DFT results

Formula, Symmetry, Theory, Thermal pressure coefficient along the a axis at 300 K [MPa/K], Thermal pressure coefficient along the b axis at 300 K [MPa/K], ∂Pc/∂T at constant strain at 300 K [MPa/K]
Y6WO12, R-3, r2SCAN meta-GGA, 3.8, 3.8, 3.5
ε-Cu3Sn, Pmmn, r2SCAN meta-GGA, 7.2, 7.4, 6.4
tetragonal Sr2Ti2As2OF2, I4/mmm, r2SCAN meta-GGA, 2.9, 2.9, 2.1
orthorhombic La2SnO2S3, Pnma, r2SCAN meta-GGA, 2.6, 2.8, 2.5
ThCr2Si2-type BaRh2As2, I4/mmm, r2SCAN meta-GGA, 4.0, 4.0, 2.1
Fe-langasite Sr3Fe3NbSi2O14, -, r²SCAN+U, 1.6, 1.6, 2.1
AgCuAl2Te4, I-4, r²SCAN+rVV10, 1.3, 1.3, 1.1
orthorhombic perovskite yttrium cobaltite, -, r²SCAN+U, 3.1, 4.9, 4.5